First-principles data

When CaCoP2O7 [P-1] is calculated with r2SCAN+U and HSE06, the static relative permittivity is 8.7.

When gold(II) sulfate (AuSO4) [Pbca] is calculated with r2SCAN and r2SCAN+rVV10, the static relative permittivity is 5.9.

When Bi2MnPdO6 [R3] is calculated with r2SCAN+U and HSE06, the static relative permittivity is 40.8.

When Na2LaScSeS3 [Pm] is calculated with r2SCAN, the static relative permittivity is 17.2.